First-principles data

r2SCAN gives monoclinic ZnWO4 a volume of the conventional unit cell (Z = 2) of 132.4 Å³. PBEsol gives BaScSiF [P4/nmm, no. 129] a volume of the conventional unit cell (Z = 2) of 194.0 Å³. PBEsol predicts that Li6BiSb [P4/mmm, no. 123] has a volume of the conventional unit cell of 141.6 Å³, a number of formula units Z of 1 and a volume per atom of 17.71 Å³. CHGNet 0.3.0 (machine-learned potential) predicts that B2 AuZn [Pm-3m] has a volume of the conventional unit cell (Z = 1) of 32.59 Å³ and a volume per atom of 16.30 Å³. SevenNet-l3i5 (machine-learned potential) gives Ru4Rh [I4/m] a volume of the conventional unit cell of 139.6 Å³ and a number of formula units Z of 2. HSE06 gives Hf5C4N [R-3m, no. 166] a volume of the conventional unit cell (hexagonal axes) of 370.2 Å³ and a number of atoms in the cell of 30. PBEsol predicts that RbInPdO3 [Imm2, no. 44] has a volume of the conventional unit cell (Z = 2) of 169.9 Å³. LDA gives tetragonal ZrO2 a volume of the conventional unit cell (6 atoms) of 64.60 Å³. HISS predicts that SrCa2Ga2As4 [C2/m] has a volume of the conventional unit cell (Z = 2) of 479.5 Å³. PBEsol gives TiB [Pnma] a volume of the conventional unit cell (8 atoms) of 83.17 Å³. PBE predicts that CaMnF5 [C2/c, no. 15] has a volume of the conventional unit cell of 443.8 Å³ and a number of atoms in the cell of 28. PBEsol predicts that ZrAsP [Pmc2_1, no. 26] has a volume of the conventional unit cell of 209.7 Å³, a number of atoms in the cell of 12 and a volume per atom of 17.48 Å³. r2SCAN gives Hg4S2SeTe [P-4m2] a volume of the conventional unit cell of 234.2 Å³ and a number of atoms in the cell of 8. PBEsol predicts that Li2PdSe2 [Immm, no. 71] has a volume of the conventional unit cell of 206.9 Å³, a number of formula units Z of 2 and a volume per atom of 20.69 Å³. PBE predicts that Fe2F5 [C2/c, no. 15] has a volume of the conventional unit cell of 352.5 Å³ and a number of formula units Z of 4. r2SCAN gives RuAl2 [I4/mmm] a volume of the conventional unit cell (6 atoms) of 82.22 Å³.